Calculated properties

## intermetallic MnFe6Co5 (Cmmm, orthorhombic)
r²SCAN results
volume of the unit cell (Z = 2): 277.2 Å³